DFT results

Sn2PtS3Se3 (Cm), +1% biaxial strain in the (001) plane by r2SCAN+rVV10 -> lattice constant a 19.31 Å, lattice constant b 3.740 Å, lattice constant c 5.828 Å, density 6.043 g/cm³, mean distance to the nearest neighbour 2.529 Å, shortest distance from Sn to its first shell of neighbours 2.579 Å
Co2NiPd (P4/nmm, no. 129) by PBEsol -> lattice constant a 2.556 Å, lattice constant c 14.12 Å, density 10.19 g/cm³, mean distance to the nearest neighbour 2.461 Å